DFT results

Calculations on LiMnO4 (space group Cmcm) with r²SCAN yield a cell volume (24 atoms) of 285.1 Å³.
Calculations on LaPtSi (space group Fdd2) with MACE-MPA-0 (machine-learned potential) yield a cell volume (Z = 8) of 542.7 Å³ and a volume per atom of 22.61 Å³.
Calculations on Au2CaMg (space group P4/mmm) with r²SCAN yield a cell volume (4 atoms) of 82.04 Å³.
Calculations on AuZnZr (space group P63/mmc) with DFT-LDA yield a cell volume of 100.1 Å³ and a number of formula units Z of 2.